Simulation summary

Crystal & Space group & Method & Remark & Result \\
\hline
Ir11AgSn10Te2 & P-3m1 & r2SCAN meta-GGA & - & unit-cell volume (24 atoms) 480.2 Å³ \\
monoclinic BaC$_2$O$_5$ & Cm & HSE06 hybrid DFT & - & unit-cell volume 232.2 Å³; number of formula units Z 2 \\
trigonal BaSrCa$_2$O$_2$Te$_2$ & P3m1 & MACE-MPA-0 (machine-learned potential) & - & unit-cell volume 241.7 Å³; number of formula units Z 1; volume per atom 30.21 Å³ \\
cubic NbCoSn & F-43m & r2SCAN meta-GGA & - & unit-cell volume (12 atoms) 208.6 Å³ \\
cubic Zr$_6$Zn$_{23}$ & Fm-3m & r2SCAN meta-GGA & - & unit-cell volume 1801 Å³; number of formula units Z 4 \\
orthorhombic CrIr$_3$ & Cmcm & r2SCAN meta-GGA & - & unit-cell volume (16 atoms) 215.7 Å³ \\
tetragonal Cs$_2$VCl$_5$F & I4mm & r2SCAN+U+rVV10 & - & unit-cell volume (Z = 2) 508.3 Å³; volume per atom 28.24 Å³ \\
trigonal Hf$_2$Ti$_2$CN$_3$ & P3m1 & r2SCAN meta-GGA & - & unit-cell volume (8 atoms) 86.40 Å³; volume per atom 10.80 Å³ \\
tetragonal ordered Zn$_{0.5}$Hg$_{0.5}$SnAs$_2$ & I-4 & r2SCAN+D3(BJ)+SOC & - & unit-cell volume 421.4 Å³; number of atoms in the cell 16 \\
RbNaS & P4/nmm & DFT (PBEsol) & - & unit-cell volume (Z = 2) 163.2 Å³ \\
hexagonal Al$_2$CO & P-6m2 & MACE-MPA-0 (machine-learned potential) & - & unit-cell volume 43.81 Å³; number of atoms in the cell 4 \\
hexagonal TaNb$_2$MoS$_8$ & P-6m2 & r2SCAN+D3(BJ) & - & unit-cell volume 228.8 Å³; number of atoms in the cell 12 \\
rhombohedral Ba$_2$LuBiO$_6$ & R-3 & r2SCAN meta-GGA & - & unit-cell volume (hexagonal axes) 465.0 Å³; number of atoms in the cell 30 \\
Hg2PF & R3m & PET-MAD-S 1.6 (machine-learned potential) & - & unit-cell volume (hexagonal axes) 280.8 Å³; number of atoms in the cell 12 \\
tetragonal BaCu$_2$O$_2$ & I4$_1$/amd & rigid-ion Morse (force field) & doubtful: it relaxed to a cell whose proportions differ from the given one's by over 8% & unit-cell volume (20 atoms) 320.9 Å³; volume per atom 16.05 Å³ \\
tetragonal PtInSb & P4/nmm & r2SCAN meta-GGA & - & unit-cell volume 136.2 Å³; number of formula units Z 2 \\
hexagonal LaCd$_2$ & P6/mmm & DFT (PBEsol) & - & unit-cell volume (3 atoms) 75.99 Å³ \\
trigonal In$_2$ZrF$_6$ & P-3m1 & DFT (PBE) & - & unit-cell volume (9 atoms) 223.5 Å³; volume per atom 24.83 Å³ \\
tetragonal Ba$_3$PbBr$_8$ & I4/mmm & r2SCAN+rVV10 & - & unit-cell volume 869.3 Å³; number of atoms in the cell 24; volume per atom 36.22 Å³ \\
Bi2WO6 & Aea2 & r2SCAN meta-GGA & - & unit-cell volume (36 atoms) 502.2 Å³ \\
BaEuAg2Cu2Ge4 & C222 & r2SCAN meta-GGA & - & unit-cell volume (20 atoms) 408.7 Å³ \\
Ba2Au3Ga & Pmm2 & HSE06 hybrid DFT & - & unit-cell volume (Z = 1) 171.7 Å³; volume per atom 28.62 Å³ \\
tetragonal Ti$_3$GeO$_8$ & P4/mmm & PBE+U & - & unit-cell volume (12 atoms) 114.2 Å³ \\
hexagonal YTiZr$_6$ & P-6m2 & DFT (PBEsol) & - & unit-cell volume (Z = 1) 180.1 Å³ \\
Pd16Se7 & I-43m & r2SCAN meta-GGA & - & unit-cell volume 793.0 Å³; number of atoms in the cell 46 \\
cubic Ca$_8$GaGe$_3$ & Pm-3m & DFT (PBEsol) & - & unit-cell volume 365.4 Å³; number of formula units Z 1 \\
monoclinic RbVOBr$_4$ & C2 & PET-OMat-S (machine-learned potential) & doubtful: it relaxed to a cell whose proportions differ from the given one's by over 8% & unit-cell volume (Z = 2) 485.3 Å³ \\
monoclinic HfB$_2$O$_5$ & P2$_1$/c & DFT (PBE) & - & unit-cell volume (32 atoms) 278.4 Å³ \\
trigonal Te$_4$Se & P3$_1$21 & r2SCAN+rVV10 & - & unit-cell volume 489.8 Å³; number of formula units Z 3 \\
monoclinic Ba$_2$ZrO$_3$(TeO$_3$) & Cm & r2SCAN meta-GGA & - & unit-cell volume 315.8 Å³; number of formula units Z 2 \\
trigonal NaGeO$_6$I & P312 & MS0 & - & unit-cell volume 112.2 Å³; number of formula units Z 1; volume per atom 12.47 Å³ \\
tetragonal Pd$_2$GeSi & P4/mmm & r2SCAN meta-GGA & - & unit-cell volume 60.79 Å³; number of formula units Z 1 \\